DFT results

Task: estimate the r²SCAN result for AgHf4S8 [R-3m].
Answer: minimum hafnium–sulfur bond distance d_min 2.55 Å and minimum silver–sulfur bond distance d_min 2.77 Å

Q: What does r2SCAN with HSE06 band edges give for a Cl_O center in berlinite-type gallium phosphate (site 6c at 0.13 0.73 0.8, in the growth that favours it most)?
A: The midgap formation energy is 0.98 eV.